Computed values

When the (10-10) surface of Rb2Mo3O9(TeO3) [P31c] is calculated with r²SCAN, the surface energy γ is 0.37 J/m².
We ran r²SCAN on SnO₂(211) [Pbca] and found that its surface energy γ is 1.42 J/m².
We ran r²SCAN on YMg₄Cu(010) [Cmmm] and found that its surface energy γ is 0.91 J/m².
We ran r²SCAN+rVV10 on ordered GeTe₀.₇₅S₀.₂₅(10-1) [P2/c] and found that its surface energy γ is 0.32 J/m².
We ran r²SCAN on YSiHBrF₃(001) [P2/m] and found that its surface energy γ is 0.02 J/m².
We ran r²SCAN on columbite CdNb₂O₆(310) and found that its surface energy γ is 1.08 J/m².
We ran r²SCAN on ordered Ta₁.₈Nb₀.₂O₅(100) [I-4] (a half layer of O termination above TaO) and found that its surface energy γ is 1.15 J/m².
When the (116) surface of Mn5Ga2Si [I4/mmm] is calculated with r²SCAN, the surface energy γ is 1.62 J/m².
We ran r²SCAN+rVV10 on As₂TeSeS(110) [Cc] and found that its surface energy γ is 0.39 J/m².
When the (101) surface of LaV3O9 [P21/m] is calculated with r²SCAN, the surface energy γ is 0.53 J/m².
When Fe₅AlSi₄(112) [P4/mmm] (spin polarisation off) is calculated with PBEsol, the surface energy γ is 2.63 J/m².
We ran r²SCAN on Na₂MoO₄(01-12) [R-3] and found that its surface energy γ is 0.38 J/m².